{"compound": "Cd2SnPbP4", "space_group": "I-4", "method": "PET-MAD-S 1.6 (machine-learned potential)", "unit cell volume (Z = 2) [Å³]": 419.9}
{"compound": "Li2B6O9F2", "space_group": "Cc", "method": "r2SCAN meta-GGA", "unit cell volume [Å³]": 782.0, "number of formula units Z": 4}
{"compound": "Sc3Pd2Zn3", "space_group": "P-62m", "method": "HSE06 hybrid DFT", "unit cell volume (Z = 1) [Å³]": 147.1, "volume per atom [Å³]": 18.39}
{"compound": "BaMoS4", "space_group": "I41/a", "method": "AM05", "unit cell volume (24 atoms) [Å³]": 669.8}
{"compound": "Li3CuU2Se6", "space_group": "P-1", "method": "r2SCAN meta-GGA", "unit cell volume (24 atoms) [Å³]": 563.3, "volume per atom [Å³]": 23.47}
{"compound": "Co2NiZn8", "space_group": "Immm", "method": "r2SCAN meta-GGA", "unit cell volume (22 atoms) [Å³]": 288.6, "volume per atom [Å³]": 13.12}
{"compound": "Y3In2Ga3", "space_group": "P-6m2", "method": "DFT (PBE)", "unit cell volume (Z = 1) [Å³]": 204.4}
{"compound": "Ga7Bi2", "space_group": "P-31m", "method": "r2SCAN meta-GGA", "unit cell volume [Å³]": 198.2, "number of formula units Z": 1, "volume per atom [Å³]": 22.03}
{"compound": "Sn3Si11C2", "space_group": "Cm", "method": "MACE-MPA-0 (machine-learned potential)", "unit cell volume [Å³]": 631.7, "number of formula units Z": 2}
{"compound": "Zr2Al3C4", "space_group": "P-6m2", "method": "r2SCAN meta-GGA", "unit cell volume (9 atoms) [Å³]": 109.7}
{"compound": "RhAu", "space_group": "Fddd", "method": "DFT (PBEsol)", "unit cell volume [Å³]": 244.2, "number of formula units Z": 8}
{"compound": "LiGaO2", "space_group": "P3m1", "method": "r2SCAN meta-GGA", "unit cell volume [Å³]": 44.03, "number of atoms in the cell": 4}